Compound & Theory & Remark & Theoretical forbidden gap width of the dielectric [eV] \\
\hline
Ca$_{0.6}$Ti$_{0.4}$O$_{1.4}$–GaN interface & dielectric-dependent PBE0 & a learned potential made the glass & 5.958 \\
Nb$_{0.7}$Mg$_{0.3}$O$_{2.05}$–1L MoS$_2$ interface & dielectric-dependent PBE0 & a learned potential made the glass; this method failed its lab check & 5.545 \\